{"compound": "Fe4AlGeSi4", "space_group": "P4/mmm", "method": "DFT-r2SCAN", "net moment per formula unit [μB]": 0.00}